r2SCAN meta-GGA gives MoMn2Pd9 (space group P4/mmm, no. 123) an energy above the convex hull of 11 meV/atom, an E_coh of 4.34 eV atom⁻¹, a D(EF) of 0.60 per eV per atom, a band-structure Sommerfeld coefficient γ_band of 17.0 mJ/(mol K²) and a D_calc of 10.82 g cm⁻³.
r2SCAN meta-GGA predicts that Ni2NbIn (space group Fm-3m, no. 225) has an energy above the convex hull of 51 meV/atom, an E_coh of 4.74 eV atom⁻¹, a D(EF) of 0.54 per eV per atom, a band-structure Sommerfeld coefficient γ_band of 5.12 mJ/(mol K²) and a D_calc of 9.33 g cm⁻³.
PBEsol+DMFT predicts that Mn6GaSn2Si3 (space group Cmmm, no. 65) (at 16 GPa) has an electronic heat capacity coefficient of 56.80 mJ/(mol K²).
r2SCAN meta-GGA predicts that the Pt7Zn12 intermetallic has a relative formation volume of -0.80 %, a formation energy of -992.9 kJ/mol and a formation energy relative to competing phases of -138.7 kJ/mol.
r2SCAN+rVV10 predicts that Y4BeI5 (space group C2/m, no. 12) has an energy above the convex hull of 0.0 meV/atom, an E_coh of 4.01 eV atom⁻¹, a D(EF) of 0.31 per eV per atom, a band-structure Sommerfeld coefficient γ_band of 7.3 mJ/(mol K²), a D_calc of 5.12 g cm⁻³ and a ΔHf (incl. SOC) of -1.144 eV atom⁻¹.
r2SCAN+rVV10 predicts that amorphous La0.82Hf0.18O1.59 (remark: a learned potential made the glass) has a S_vib at T = 300 K of 3.12 k_B per atom and a ZPE of 50.7 meV/atom.
r2SCAN+rVV10 gives Cs2Se3 (space group Cmc21, no. 36) a heat capacity Cv at 50 K of 78.0 J/(mol K), a heat capacity Cv at 100 K of 104.5 J/(mol K), a heat capacity Cv at 200 K of 118.5 J/(mol K), a heat capacity Cv at 298 K of 121.5 J/(mol K), a heat capacity Cv at 600 K of 124.0 J/(mol K) and a heat capacity Cv at 1000 K of 124.5 J/(mol K).
PBEsol+DMFT gives HfPdGe (space group Cmc21, no. 36) an electronic heat capacity coefficient of 2.169 mJ/(mol K²).
r2SCAN meta-GGA predicts that SrMgSn (space group P63mc) has an energy above the convex hull of 51 meV/atom, an E_coh of 2.87 eV atom⁻¹, a D(EF) of 0.05 per eV per atom, a band-structure Sommerfeld coefficient γ_band of 0.39 mJ/(mol K²), a D_calc of 4.28 g cm⁻³ and a ΔHf (incl. SOC) of -0.617 eV atom⁻¹.
r2SCAN meta-GGA gives Na4RuH6 (space group R-3c) a heat capacity Cv at 50 K of 38 J/(mol K), a heat capacity Cv at 100 K of 84 J/(mol K), a heat capacity Cv at 200 K of 126 J/(mol K), a heat capacity Cv at 298 K of 160 J/(mol K), a heat capacity Cv at 600 K of 219 J/(mol K) and a heat capacity Cv at 1000 K of 249 J/(mol K).
r2SCAN+U predicts that FrEu2Cr2F11 (space group I4/mmm, no. 139) has an energy above the convex hull of 63 meV/atom, a D(EF) of 0.72 per eV per atom, a band-structure Sommerfeld coefficient γ_band of 27.2 mJ/(mol K²), a D_calc of 5.46 g cm⁻³ and a ΔHf (incl. SOC) of -3.463 eV atom⁻¹.
r2SCAN+rVV10 predicts that Ba2BiAs (space group Cmcm, no. 63) has an energy above the convex hull of 76 meV/atom, an E_coh of 3.65 eV atom⁻¹, a D(EF) of 0.13 per eV per atom, a band-structure Sommerfeld coefficient γ_band of 1.24 mJ/(mol K²), a D_calc of 6.23 g cm⁻³ and a ΔHf (incl. SOC) of -1.139 eV atom⁻¹.
r2SCAN meta-GGA predicts that AuSn4 with cobalt occupying 1 out of 4 gold sites has a relative formation volume of -2.41 %, a formation energy of -0.0589 eV/atom and a formation energy relative to competing phases of 0.020 eV/atom.
r2SCAN meta-GGA gives Ba2RhIr (space group Amm2, no. 38) an energy above the convex hull of 33 meV/atom, an E_coh of 4.40 eV atom⁻¹, a D(EF) of 0.51 per eV per atom, a band-structure Sommerfeld coefficient γ_band of 4.76 mJ/(mol K²), a D_calc of 7.71 g cm⁻³ and a ΔHf (incl. SOC) of -0.234 eV atom⁻¹.
r2SCAN meta-GGA gives Au10In3 with palladium occupying 6 out of 20 gold sites a relative formation volume of -7.81 %, a formation energy of -0.2830 eV/atom and a formation energy relative to competing phases of -0.0131 eV/atom.
r2SCAN meta-GGA predicts that Sc4FeRu3 (space group I4/mmm, no. 139) has an energy above the convex hull of 61 meV/atom, an E_coh of 5.39 eV atom⁻¹, a D(EF) of 0.49 per eV per atom, a band-structure Sommerfeld coefficient γ_band of 9.20 mJ/(mol K²) and a D_calc of 6.77 g cm⁻³.